Simulation summary

r2SCAN gives silver replacing palladium (4-fold site) in orthorhombic Pd$_{3}$PtSi$_{4}$Sr$_{2}$ (C222) (1-in-9 replacement) a density of states within about 0.4 eV of the Fermi level of 0.437 states/eV per atom. r²SCAN with spin–orbit coupling predicts that conduction electrons in stannite copper cadmium germanium selenide (I-42m) (remark: The undoped crystal's own electrons and holes change the coefficient by 10 μV/K or more up to 10¹⁸ per cm³ at 600 K and up to 10¹⁹ at 900 K, and the second set's often at heavier doping and lower temperature too. Those values hang on the gap, and on giving electrons and holes the same relaxation time. r2SCAN usually makes a gap too narrow. HSE06 gives these bands a gap of 0.82 eV) has a highest power factor over relaxation time (with a coefficient of at least 100 microvolt per K, 300 K) of 0.64 ×10¹⁰ W/(m K² s) and a highest power factor over relaxation time (with a coefficient of at least 100 microvolt per K, 600 K) of 2.3 ×10¹⁰ W/(m K² s). r2SCAN gives ZnRh2O5 (Pmn21) a density of 6.82 g/cm³, an energy above competing phases of 15 meV/atom, a cohesive energy of 4.43 eV/atom and a states at Fermi level of 0.28 per eV per atom. MACE-MPA-0+D3(BJ) (machine-learned potential) predicts that an ultrathin sheet of monoclinic AsSe$_{2}$ (C2/m) (3-layer slab) has a cleavage energy of 0.35 J/m². r2SCAN gives HoFeGe2 (P21/m) a shear modulus of 41.5 GPa, a Young's modulus of 109 GPa, a Poisson ratio of 0.31, a density of 8.44 g/cm³, a hydrostatic bulk modulus of 94.2 GPa and a universal anisotropy index of 0.41. HSE06 gives monoclinic Al$_{24}$O$_{40}$Zn$_{3}$ (Cm) a calculated band gap of 0.00 eV. r2SCAN gives tetragonal CuOSbY (P4/nmm) a colour CIELAB (L*) of 48, a colour CIELAB (a*) of 7, a colour CIELAB (b*) of -21 and a colour CIELAB (C*) of 22. HSE06 predicts that rhombohedral Ag$_{2}$Cl$_{6}$InTl (R3) has a calculated least direct gap of 3.58 eV, a calculated band gap with spin-orbit coupling of 3.46 eV and a calculated least direct gap with spin-orbit coupling of 3.55 eV. PBEsol predicts that Sr2H2O2ClBr (P3m1) has a hole mass (harmonic mean over directions) of 1.321 m_e, a shear modulus (Hill average) of 15.49 GPa, a Young's modulus (Hill average) of 40.95 GPa, an elastic constant C11 of 68.00 GPa and an elastic constant C12 of 31.41 GPa. r2SCAN gives tetragonal AgIn$_{3}$Sn$_{4}$Sr$_{2}$ (P-4m2) a colour CIELAB (L*) of 81, a colour CIELAB (a*) of 4, a colour CIELAB (b*) of -2 and a colour CIELAB (C*) of 5. PET-OMat-S (machine-learned potential) predicts that a neutral Ti vacancy in TiFe4In (F-43m) (24-atom cell, from the pure elements) has a formation energy of 3.44 eV. r²SCAN+U gives rhombohedral CdHoMnO$_{6}$Sc (R3) (remark: 4f moments left out; the magnetic order is undecided) a net magnetic moment of 0.30 μB per atom.